| Crystal | Symmetry | Functional | Result |
|---|---|---|---|
| monoclinic LaGaC | C2/m | DFT (r2SCAN) | dNN(C–C) 1.30 Å; dNN(Ga–Ga) 2.46 Å; closest La–C contact distance 2.53 Å |
| orthorhombic Ca2ZnIn2 | Amm2 | DFT (r2SCAN) | closest Zn–In contact distance 2.72 Å; closest Ca–In contact distance 3.23 Å; closest Ca–Zn contact distance 3.23 Å |
| monoclinic Li3Ca2IrO6 | C2/m | DFT (r2SCAN) | closest Li–O contact distance 1.97 Å; closest Ir–O contact distance 1.99 Å; closest Ca–O contact distance 2.31 Å |
| tetragonal GaSnGe2 | I-42d | DFT (r2SCAN) | closest Ga–Ge contact distance 2.47 Å; closest Sn–Ge contact distance 2.65 Å |
| hexagonal MoNi5 | P-62m | DFT (r2SCAN) | dNN(Ni–Ni) 2.48 Å; closest Mo–Ni contact distance 2.52 Å |
| orthorhombic PtZnAl | Cmcm | DFT (r2SCAN) | dNN(Zn–Zn) 2.54 Å; closest Pt–Al contact distance 2.61 Å; closest Pt–Zn contact distance 2.61 Å |
| monoclinic PtIn2Bi2Se2 | C2/m | r2SCAN+rVV10 | closest Pt–In contact distance 2.63 Å; closest In–Se contact distance 2.69 Å; closest Pt–Bi contact distance 2.77 Å |
| orthorhombic NaLiSn2Se4 | Fmm2 | r2SCAN+rVV10 | closest Li–Se contact distance 2.54 Å; closest Sn–Se contact distance 2.68 Å; closest Na–Se contact distance 2.80 Å |
| monoclinic TlAuPaTe3 | P21/m | r2SCAN+rVV10 | closest Au–Te contact distance 2.78 Å; closest Pa–Te contact distance 3.01 Å; closest Tl–Te contact distance 3.41 Å |
| orthorhombic RuSb2Te | Immm | r2SCAN+rVV10 | closest Ru–Te contact distance 2.56 Å; closest Ru–Sb contact distance 2.64 Å |
| tetragonal Ba2Pd4Ge3Bi | P-4m2 | DFT (r2SCAN) | closest Pd–Ge contact distance 2.57 Å; closest Pd–Bi contact distance 2.77 Å; closest Ba–Pd contact distance 3.43 Å |
| tetragonal NaLaSe4 | P4/nbm | r2SCAN+rVV10 | dNN(Se–Se) 2.39 Å; closest La–Se contact distance 3.10 Å; closest Na–Se contact distance 3.15 Å |
| tetragonal Y2NiPt4Si3 | P-4m2 | DFT (r2SCAN) | closest Pt–Si contact distance 2.32 Å; closest Ni–Pt contact distance 2.45 Å; closest Y–Pt contact distance 3.11 Å |
| orthorhombic Ac2PuO6 | Pnnm | r2SCAN+U | closest Pu–O contact distance 1.97 Å; closest Ac–O contact distance 2.43 Å |
| rhombohedral Ca2Rh2Zn15 | R-3m | DFT (r2SCAN) | dNN(Zn–Zn) 2.52 Å; closest Rh–Zn contact distance 2.69 Å; closest Ca–Rh contact distance 2.96 Å |
| tetragonal LaPt2Si2 | P4/nmm | DFT (r2SCAN) | closest Pt–Si contact distance 2.46 Å; closest La–Si contact distance 3.22 Å |
| Rh2FeSi | I4/mmm | DFT (r2SCAN) | closest Rh–Fe contact distance 2.58 Å; closest Rh–Si contact distance 2.58 Å |
| monoclinic Ba6Au3Sn | P21/m | DFT (r2SCAN) | closest Ba–Au contact distance 3.25 Å; closest Ba–Sn contact distance 3.58 Å |
| fluoride garnet Na3Li3In2F12 | - | DFT (r2SCAN) | closest Li–F contact distance 1.85 Å; closest In–F contact distance 2.08 Å; closest Na–F contact distance 2.41 Å |
| tetragonal HfZrNb2Si2 | I4mm | DFT (r2SCAN) | dNN(Nb–Nb) 2.70 Å; closest Nb–Si contact distance 2.74 Å; closest Zr–Si contact distance 2.76 Å; closest Hf–Si contact distance 2.77 Å |
| hexagonal AmCu2 | P6/mmm | DFT (r2SCAN) | dNN(Cu–Cu) 2.43 Å; closest Am–Cu contact distance 3.08 Å |
| tetragonal BaYMg2 | P4/mmm | DFT (r2SCAN) | closest Y–Mg contact distance 3.31 Å; closest Ba–Mg contact distance 3.79 Å |
| Mg2CuZn3 | R-3m | DFT (r2SCAN) | closest Cu–Zn contact distance 2.53 Å; closest Mg–Zn contact distance 2.95 Å |
| cubic CsLi3Sr4Cl12 | Im-3 | r2SCAN+rVV10 | closest Li–Cl contact distance 2.51 Å; closest Sr–Cl contact distance 2.86 Å; closest Cs–Cl contact distance 3.78 Å |
| hexagonal TaVB4 | P6/mmm | DFT (r2SCAN) | dNN(B–B) 1.76 Å; closest V–B contact distance 2.32 Å; closest Ta–B contact distance 2.42 Å |
| rhombohedral In2HfBr6 | R-3 | r2SCAN+rVV10 | closest Hf–Br contact distance 2.61 Å; closest In–Br contact distance 3.31 Å |
| rhombohedral Mo2O3 (molybdenum(III) oxide) | R-3c | r2SCAN+U | closest Mo–O contact distance 2.11 Å |
| CaCu5-type NdPt5 | - | DFT (r2SCAN) | dNN(Pt–Pt) 2.69 Å; closest Nd–Pt contact distance 3.10 Å |
| rhombohedral Sc4NiPd2Ag | R-3m | DFT (r2SCAN) | closest Sc–Ni contact distance 2.72 Å; closest Sc–Pd contact distance 2.76 Å; closest Sc–Ag contact distance 2.90 Å |
| cubic Zn7Al | Fm-3m | DFT (r2SCAN) | closest Zn–Al contact distance 2.74 Å; dNN(Zn–Zn) 2.74 Å |
| CsCrVCl6 | P312 | r2SCAN+U+rVV10 | closest Cr–Cl contact distance 2.37 Å; closest V–Cl contact distance 2.48 Å; closest Cs–Cl contact distance 3.41 Å |
| Pb2MoO5 | C2/m | DFT (r2SCAN) | closest Mo–O contact distance 1.76 Å; closest Pb–O contact distance 2.31 Å |